Simulation summary

Formula; Symmetry; Case; Theory; Remark; Energy relative to the ordered Immm structure [meV/atom]
Fe9Al2Ga; C2/m; C2/m order; HSE06; doubtful: it includes the strain energy of another functional's geometry; -2.050